Simulation summary

DFT (r2SCAN) gives MnCa3N4 in Pnma a mean Bader effective charge QB of Ca of 1.47 e, a mean Bader effective charge QB of Mn of 1.52 e and a mean Bader effective charge QB of N of -1.48 e.